DFT results

| Crystal | Space group | Functional | Result |
|---|---|---|---|
| HfVGa | No. 74 | r2SCAN meta-GGA | cell volume (Z = 4) 196.8 Å³ |
| Ba2SrWO6 | Fm-3m | HSEsol | volume of the unit cell 618.5 Å³; number of atoms in the cell 40 |
| CuInS2 | No. 31 | r2SCAN+D3(BJ)-ATM | cell volume V (Z = 2) 168.6 Å³ |
| L12 PdAu3 | - | MACE-MPA-0 (a learned potential that was trained on PBE), at its own relaxed structure and not DFT's | volume of the unit cell 69.36 Å³; number of formula units Z 1 |
| Cu2S | No. 224 | PBEsol+D3(BJ) | conventional cell volume (6 atoms) 112.1 Å³ |
| AlB5N6 | No. 38 | PET-OMAD-S+D3(BJ) (machine-learned potential) | volume of the unit cell 234.1 Å³; number of formula units Z 2 |
| KGaSi | No. 194 | rSCAN | unit cell volume 162.8 Å³; number of formula units Z 2; volume per atom 27.14 Å³ |
| stannite Cu2CdGeSe4 | No. 121 | SOGGA | unit cell volume (Z = 2) 358.5 Å³; volume per atom 22.41 Å³ |